First-principles data

r²SCAN gives the 99Ru Mössbauer spectrum of tetragonal Ru4CrTi5 in P4/mmm a mean isomer shift against Ru metal of 0.04 mm/s.
r²SCAN predicts that rhombohedral ZnCu2PtSc4 in R-3m has a states at the Fermi level of 0.53 per eV per atom.
r²SCAN gives monoclinic Y4CaS7 in Cm an electronic permittivity of 6.02, an ionic permittivity of 15.8, a refractive index of 2.45, a birefringence of 0.117, a reflectance below the gap of 0.177 and an electronic polarisability of 41.6 Å³ per formula unit.
r²SCAN gives rhombohedral Ga2CaAs2O7 in R32 a largest clamped film e31f of 0.06 C/m² and a largest harvesting figure of 0.04 GPa.